Simulation summary

* TaCoCa2O6 [P21/m, monoclinic]: r2SCAN+U theoretical density 5.95 g/cm³, formation energy ΔEcp relative to the most competing phases 37 meV per atom
* ReVB3 [Cmcm, orthorhombic]: PBE theoretical density 10.20 g/cm³, formation energy ΔEcp relative to the most competing phases 107 meV per atom, cohesive energy (E_coh) 6.89 eV atom⁻¹, Fermi-level density of states 0.43 per eV per atom
* Mo2Tl3LiO8 [P63mc, hexagonal]: r2SCAN theoretical density 6.33 g/cm³, formation energy ΔEcp relative to the most competing phases -5 meV per atom, cohesive energy (E_coh) 4.83 eV atom⁻¹
* NiBa3S5 [I4/mcm, tetragonal]: r2SCAN theoretical density 4.37 g/cm³, formation energy ΔEcp relative to the most competing phases 139 meV per atom, cohesive energy (E_coh) 4.46 eV atom⁻¹, Fermi-level density of states 0.62 per eV per atom
* InFeZnO4 [P3m1, trigonal]: r2SCAN+U+rVV10 theoretical density 6.06 g/cm³, formation energy ΔEcp relative to the most competing phases 25 meV per atom
* OsW [Pmma, orthorhombic], spin-paired calculation: r2SCAN theoretical density 20.73 g/cm³, cohesive energy (E_coh) 7.92 eV atom⁻¹, Fermi-level density of states 0.974 per eV per atom
* GaBiY2O6 [Cmc21, orthorhombic]: r2SCAN theoretical density 6.60 g/cm³, cohesive energy (E_coh) 5.81 eV atom⁻¹
* FeLiO2 [P-4m2, tetragonal]: PBE theoretical density 3.59 g/cm³, formation energy ΔEcp relative to the most competing phases 13 meV per atom, cohesive energy (E_coh) 4.84 eV atom⁻¹ [expt.: FeLiO2 (cubic, Fm-3m): density 4.368 g/cm³ (single crystal)]
* NaRhPtZn3 [P6/mmm]: r2SCAN theoretical density 8.49 g/cm³, cohesive energy (E_coh) 3.13 eV atom⁻¹, Fermi-level density of states 0.34 per eV per atom
* FeLi2SiO4 [P4/nmm, tetragonal]: r2SCAN+U theoretical density 2.99 g/cm³
* GaCuIr4Mn2 [R-3m, rhombohedral]: r2SCAN theoretical density 15.56 g/cm³, cohesive energy (E_coh) 5.52 eV atom⁻¹, Fermi-level density of states 0.636 per eV per atom
* Ti2InN [P63/mmc]: r2SCAN theoretical density 6.52 g/cm³, formation energy ΔEcp relative to the most competing phases -52 meV per atom, cohesive energy (E_coh) 5.35 eV atom⁻¹, Fermi-level density of states 0.56 per eV per atom [expt.: density 6.54 g/cm³ (theoretical density from lattice parameters)]
* scheelite-type ReTlO4: r2SCAN theoretical density 6.90 g/cm³, formation energy ΔEcp relative to the most competing phases -171 meV per atom, cohesive energy (E_coh) 5.16 eV atom⁻¹ [expt.: ReTlO4 (phase not stated): density 6.89 g/cm³]
* Li4Sb2S5 [C2/m, monoclinic]: r2SCAN theoretical density 3.09 g/cm³, formation energy ΔEcp relative to the most competing phases 42 meV per atom, cohesive energy (E_coh) 3.32 eV atom⁻¹
* Cs3NiO6 [P-1, triclinic]: r2SCAN+U theoretical density 4.04 g/cm³, formation energy ΔEcp relative to the most competing phases 17 meV per atom
* V20B6C3 [Amm2, orthorhombic]: r2SCAN theoretical density 5.97 g/cm³, formation energy ΔEcp relative to the most competing phases 86 meV per atom, cohesive energy (E_coh) 5.79 eV atom⁻¹, Fermi-level density of states 0.67 per eV per atom
* RaRh2Si2 [I4/mmm]: PBE theoretical density 7.44 g/cm³, cohesive energy (E_coh) 5.16 eV atom⁻¹, Fermi-level density of states 0.28 per eV per atom
* SrN6 [C2/m, monoclinic]: r2SCAN theoretical density 2.78 g/cm³, cohesive energy (E_coh) 4.55 eV atom⁻¹ [expt.: SrN6 (Fddd): density 2.73 g/cm³]
* HfMoNbC [P-6m2, hexagonal]: PBEsol theoretical density 10.39 g/cm³, mean nearest-neighbour (NN) spacing 2.361 angstrom, cell length a 3.082 angstrom, unit-cell parameter c 14.74 angstrom, mean Hf-site bond distance (CN = 12) 3.075 angstrom
* cubic perovskite HgCsF3 [Pm-3m, cubic]: r2SCAN theoretical density 6.72 g/cm³, formation energy ΔEcp relative to the most competing phases -15 meV per atom, cohesive energy (E_coh) 2.96 eV atom⁻¹
* CsRbKTe3 [Amm2]: r2SCAN+rVV10 theoretical density 3.77 g/cm³, cohesive energy (E_coh) 2.68 eV atom⁻¹
* VTi2B2 [P4/mbm, tetragonal]: PBE theoretical density 5.01 g/cm³, formation energy ΔEcp relative to the most competing phases 57 meV per atom, cohesive energy (E_coh) 6.32 eV atom⁻¹, Fermi-level density of states 0.90 per eV per atom
* trigonal Se: r2SCAN+D3 theoretical density 4.83 g/cm³, formation energy ΔEcp relative to the most competing phases 0 meV per atom [expt.: density 4.79 g/cm³ (hexagonal (metallic))]
* NaAl2F7 [Imma]: r2SCAN theoretical density 2.88 g/cm³, formation energy ΔEcp relative to the most competing phases 50 meV per atom, cohesive energy (E_coh) 5.11 eV atom⁻¹